With r²SCAN+D3(BJ), we obtain for SiP (silicon phosphide) in C2/m a ΔE relative to Cmc21 of -0.390 meV atom⁻¹.